| crystal | space group | functional | result | measured |
|---|---|---|---|---|
| Ta2Hf2ScN4 | R-3m | r²SCAN | D_calc 12.47 g/cm³; cohesive energy Ec 7.40 eV atom⁻¹; DOS at the Fermi level 0.42 per eV per atom | - |
| TlF | Fm-3m | rev-vdW-DF2 | D_calc 8.44 g/cm³; ΔE vs. competing phases 31 meV atom⁻¹ | TlF (orthorhombic, Pbcm): density = 8.36 g/cm³ |
| Ba2Na5Sb3 | I4/mmm | r²SCAN | D_calc 3.96 g/cm³; ΔE vs. competing phases 24 meV atom⁻¹; cohesive energy Ec 2.56 eV atom⁻¹ | - |
| AlCaSi | I4_1md | r²SCAN | D_calc 2.40 g/cm³; ΔE vs. competing phases 13 meV atom⁻¹; cohesive energy Ec 3.88 eV atom⁻¹; DOS at the Fermi level 0.34 per eV per atom | - |
| Co6MgGe6 | P6/mmm | GGA-PBE | D_calc 7.88 g/cm³; ΔE vs. competing phases 7 meV atom⁻¹; cohesive energy Ec 4.38 eV atom⁻¹; DOS at the Fermi level 0.40 per eV per atom | - |
| SrBi2Sb2O9 | I4/mmm | r²SCAN | D_calc 7.96 g/cm³; ΔE vs. competing phases 57 meV atom⁻¹; cohesive energy Ec 4.39 eV atom⁻¹ | - |
| HfMoO7Te | P1 | r2SCAN+D4 | D_calc 4.92 g/cm³ | - |
| Rh4LaCsAs4 | P4/mmm | GGA-PBEsol | D_calc 7.83 g/cm³; DOS at the Fermi level 0.51 per eV per atom | - |
| NiLuO3 | R3 | r2SCAN+U | D_calc 8.87 g/cm³; ΔE vs. competing phases 67 meV atom⁻¹ | - |
| Y3Au2Ga9 | Immm | r²SCAN | D_calc 8.13 g/cm³; ΔE vs. competing phases 20 meV atom⁻¹; cohesive energy Ec 3.78 eV atom⁻¹; DOS at the Fermi level 0.28 per eV per atom | - |
| ZrIBr | P-6m2 | r2SCAN+rVV10 | D_calc 5.92 g/cm³; ΔE vs. competing phases 39 meV atom⁻¹; cohesive energy Ec 4.21 eV atom⁻¹ | - |
| SnPbF4 | P2/c | r2SCAN+rVV10 | D_calc 6.92 g/cm³; ΔE vs. competing phases -14 meV atom⁻¹; cohesive energy Ec 4.23 eV atom⁻¹ | SnPbF4 (tetragonal, P4/nmm): density = 6.57 g/cm³ (X-ray density) |